Simulation summary

Within r²SCAN, CsMnFe2Se4 (space group P2) is found to have a volume of the unit cell of 250.4 Å³, a number of atoms in the cell of 8 and a volume per atom of 31.30 Å³.

Ba2SrRu3O9 (space group R-3m, no. 166) was studied in SevenNet-l3i5 (machine-learned potential), where its unit cell volume (hexagonal axes) equals 630.9 Å³, its number of atoms in the cell equals 45 and its volume per atom equals 14.02 Å³.

Sn2S3Se (space group P3m1) was studied in r2SCAN+D3(BJ), where its volume of the conventional unit cell equals 285.6 Å³ and its number of formula units Z equals 2.

AgCl (space group Pm-3m) was studied in r²SCAN, where its volume of the unit cell (Z = 1) equals 39.05 Å³.

Within rev-vdW-DF2, D024 TiPd3 is found to have a volume of the unit cell (16 atoms) of 237.0 Å³ and a volume per atom of 14.81 Å³.

TiMoN2 (space group P6_3/mmc, no. 194) was studied in r²SCAN, where its unit-cell volume equals 77.84 Å³ and its number of atoms in the cell equals 8.

Y4AgZn (space group P4/mmm, no. 123) was studied in GGA-PBEsol, where its conventional cell volume (6 atoms) equals 153.2 Å³ and its volume per atom equals 25.54 Å³.

Within GGA-PBEsol, TiW (space group R3) is found to have a cell volume (hexagonal axes, 24 atoms) of 382.3 Å³.

YWO4Br (space group P-1, no. 2) was studied in r²SCAN, where its volume of the unit cell equals 502.0 Å³ and its number of atoms in the cell equals 28.

Al3GaN4 (space group Pm, no. 6) was studied in PET-MAD-S 1.6 (machine-learned potential), where its unit cell volume equals 85.28 Å³, its number of formula units Z equals 1 and its volume per atom equals 10.66 Å³.

lanthanum yttrium oxide (LaYO3) (space group P3m1, no. 156) was studied in WC, where its cell volume (Z = 1) equals 73.72 Å³.

Li5(CN2)N (space group P3m1) was studied in r²SCAN, where its volume of the conventional unit cell equals 173.2 Å³ and its number of formula units Z equals 2.

Within r2SCAN+SOC, W2Mo (space group I4/mmm, no. 139) is found to have a cell volume of 94.89 Å³ and a number of atoms in the cell of 6.

La5YSc2O12 (space group P1, no. 1) was studied in r²SCAN, where its cell volume V (Z = 1) equals 321.8 Å³.

Fe5Cr(PO4)6 (space group R3) was studied in r2SCAN+U, where its unit cell volume (hexagonal axes, 108 atoms) equals 1275 Å³.

Within MACE-MPA-0 (machine-learned potential), BaSr2Ru3O9 (space group Cmmm, no. 65) is found to have a unit cell volume of 386.2 Å³ and a number of formula units Z of 2.

Sc4ZrTaCo6 (space group I4/mmm, no. 139) was studied in SevenNet-0 (machine-learned potential), where its cell volume V (Z = 2) equals 366.7 Å³.

Zr2PbGeS6Se2 (space group Cm) was studied in rVV10, where its conventional cell volume (Z = 2) equals 584.3 Å³.

Within GGA-PBE, Ho3MnCrSe7 (space group P6_3, no. 173) is found to have a unit cell volume (Z = 2) of 569.3 Å³ and a volume per atom of 23.72 Å³.

Within GGA-PBEsol, Ag21Al2Sn (space group Immm, no. 71) is found to have a conventional cell volume (Z = 2) of 803.2 Å³.

uranium mononitride (UN) (space group Fm-3m, no. 225) was studied in GGA-PBE, where its unit cell volume (Z = 4) equals 115.4 Å³ and its volume per atom equals 14.43 Å³.

MgCoIrSn (space group F-43m, no. 216) was studied in r²SCAN, where its conventional cell volume equals 245.0 Å³, its number of atoms in the cell equals 16 and its volume per atom equals 15.31 Å³.

Within HSE, AgCuZnSnSe4 (space group P1, no. 1) is found to have a unit cell volume (Z = 3) of 599.5 Å³.

L12-ordered Fe3Pt was studied in HSE06+D3, where its unit cell volume (Z = 1) equals 52.08 Å³ and its volume per atom equals 13.02 Å³.